First-principles data

With AM05, we obtain for TiNb3Al4 (space group Pm, monoclinic) (remark: doubtful: it includes the strain energy of another functional's geometry) an E_mix (ref. TiAl and NbAl, both Pnma) of -1.277 meV atom⁻¹.